First-principles data

formula	method	remark	result	experiment
hexagonal GaN(11$\bar{2}$0) grown on Bi$_2$Te$_3$(0001)	r2SCAN+rVV10 with HSE06 band edges	this method missed its lab check	CBO (GaN − Bi$_2$Te$_3$) 2.34 eV	-
TlBiTe$_2$(10$\bar{1}$4) grown on K$_2$PdCl$_6$(110)	r2SCAN+rVV10 with HSE06 band edges	-	CBO (TlBiTe$_2$ − K$_2$PdCl$_6$) 0.09 eV	-
F-43m GaN(110) on F-43m SiC(110)	r2SCAN+rVV10 with dielectric-dependent hybrid r2SCAN band edges	this method missed its lab check	CBO (GaN − SiC) -0.15 eV	the interface of SiC with GaN: conduction band offset 0.62 eV (in size, on 6H-SiC, type-II)
GaAs(100) grown on BeTe(100), fit 2	HSE06	this method missed its lab check	CBO (GaAs − BeTe) -1.18 eV	-